Calculated properties

Calculations on Al$_5$Co$_4$Ru (P4/mmm) with DFT (r2SCAN) yield a modulus of rigidity (G) of 131 GPa, an elastic modulus (E) of 316 GPa, a Poisson's coefficient ν of 0.21, a crystallographic density D$_x$ of 6.63 g/cm³, a bulk modulus of 179 GPa and a universal anisotropy of 0.14.

With r2SCAN+rVV10, we obtain for Nb$_7$Te$_{12}$ (C2/m) a modulus of rigidity (G) of 28.0 GPa, an elastic modulus (E) of 70.3 GPa, a Poisson's coefficient ν of 0.26, a crystallographic density D$_x$ of 7.24 g/cm³, a bulk modulus of 46.1 GPa and a universal anisotropy of 1.0.

Calculations on Mg$_5$Pd$_2$ (P6$_3$/mmc) with DFT (r2SCAN) yield a modulus of rigidity (G) of 27.1 GPa, an elastic modulus (E) of 71.8 GPa, a Poisson's coefficient ν of 0.32, a crystallographic density D$_x$ of 4.20 g/cm³, a bulk modulus of 67.1 GPa and a universal anisotropy of 0.13.

With r2SCAN+U, we obtain for CaNiF4 (C2/c) a modulus of rigidity (G) of 40.4 GPa, an elastic modulus (E) of 105 GPa, a Poisson's coefficient ν of 0.30, a crystallographic density D$_x$ of 3.90 g/cm³, a bulk modulus of 84.6 GPa and a universal anisotropy of 0.15.

With DFT (r2SCAN), we obtain for L12 NaPb$_3$ a modulus of rigidity (G) of 8.7 GPa, an elastic modulus (E) of 24.1 GPa, a Poisson's coefficient ν of 0.39, a crystallographic density D$_x$ of 9.13 g/cm³, a bulk modulus of 37.2 GPa and a universal anisotropy of 1.0.

Calculations on orthorhombic Ni$_3$Ta with DFT (r2SCAN) yield a modulus of rigidity (G) of 90.4 GPa, an elastic modulus (E) of 241 GPa, a Poisson's coefficient ν of 0.34, a crystallographic density D$_x$ of 12.4 g/cm³, a bulk modulus of 244 GPa and a universal anisotropy of 0.46.

Calculations on Na$_7$Al(CO$_3$)$_2$(HCO$_3$)$_2$F$_4$ (P-1) with DFT (r2SCAN) yield a modulus of rigidity (G) of 27.6 GPa, an elastic modulus (E) of 70.8 GPa, a Poisson's coefficient ν of 0.28, a crystallographic density D$_x$ of 2.60 g/cm³, a bulk modulus of 50.1 GPa and a universal anisotropy of 2.2. Experimentally, it has a density of 2.56 g/cm³ (barentsite).

With DFT (r2SCAN), we obtain for ScSnZn$_2$ (P4/mmm) a modulus of rigidity (G) of 55.9 GPa, an elastic modulus (E) of 137 GPa, a Poisson's coefficient ν of 0.22, a crystallographic density D$_x$ of 6.70 g/cm³, a bulk modulus of 82.4 GPa and a universal anisotropy of 0.04.

With r2SCAN+U+rVV10, we obtain for Cl$_2$Co$_4$MgO$_{12}$Te$_4$ (C2/c) a modulus of rigidity (G) of 25 GPa and an elastic modulus (E) of 63 GPa.

Calculations on O$_6$Pd$_2$PtZn (Cmmm) with DFT (r2SCAN) yield a modulus of rigidity (G) of 60.9 GPa, an elastic modulus (E) of 166 GPa, a Poisson's coefficient ν of 0.36, a crystallographic density D$_x$ of 8.54 g/cm³, a bulk modulus of 202 GPa and a universal anisotropy of 3.2.

With DFT (r2SCAN), we obtain for ordered CaMg$_{0.5}$Zn$_{1.5}$Sn$_2$ (P-4m2) a modulus of rigidity (G) of 23.9 GPa, an elastic modulus (E) of 62.4 GPa, a Poisson's coefficient ν of 0.30, a crystallographic density D$_x$ of 5.35 g/cm³, a bulk modulus of 53.0 GPa and a universal anisotropy of 0.60.

Calculations on CdBe2Se3 (Fdd2) with r2SCAN+rVV10 yield a modulus of rigidity (G) of 35 GPa and an elastic modulus (E) of 90 GPa.

With r2SCAN+rVV10, we obtain for LaGaBiSb (C2221) a modulus of rigidity (G) of 36.6 GPa, an elastic modulus (E) of 91.7 GPa, a Poisson's coefficient ν of 0.25, a crystallographic density D$_x$ of 7.83 g/cm³, a bulk modulus of 60.8 GPa and a universal anisotropy of 0.45.

Calculations on CuPS (Pnma) with r2SCAN+rVV10 yield a modulus of rigidity (G) of 44 GPa and an elastic modulus (E) of 114 GPa.

With DFT (r2SCAN), we obtain for Mn2FeIr9 (P4/mmm) a modulus of rigidity (G) of 165 GPa, an elastic modulus (E) of 416 GPa, a Poisson's coefficient ν of 0.26, a crystallographic density D$_x$ of 18.9 g/cm³, a bulk modulus of 292 GPa and a universal anisotropy of 0.50.

Calculations on (C6H8N2)(C6Br2F4) (P-1) with r2SCAN+rVV10 yield a modulus of rigidity (G) of 5.7 GPa, an elastic modulus (E) of 15.0 GPa, a Poisson's coefficient ν of 0.32, a crystallographic density D$_x$ of 2.14 g/cm³, a bulk modulus of 12.7 GPa and a universal anisotropy of 8.0.